DFT results

Compound	Symmetry	Functional	Result
trigonal CrF6LiTl2	P-3m1	r2SCAN	volume of the unit cell 421.8 Å³; number of formula units Z 3
B2NP	P-6m2	LDA	unit cell volume 47.12 Å³; number of atoms in the cell 4; volume per atom 11.78 Å³
cubic Ba2CaO6U	Fm-3m	r2SCAN	unit-cell volume (40 atoms) 658.4 Å³; volume per atom 16.46 Å³
Ge2ZrTiO6	Amm2	MACE-MPA-0 (machine-learned potential)	volume of the conventional unit cell 275.5 Å³; number of formula units Z 2
TaRh5	Cmmm	MACE-MPA-0 (machine-learned potential)	volume of the conventional unit cell (12 atoms) 175.8 Å³
rhombohedral GaN2Sc	R-3m	PBE	cell volume V (hexagonal axes) 128.1 Å³; number of formula units Z 3
cubic iron disilicide	Fm-3m	r2SCAN	unit cell volume (12 atoms) 152.6 Å³
bismuth-I	-	PBE	cell volume V (hexagonal axes, 6 atoms) 220.0 Å³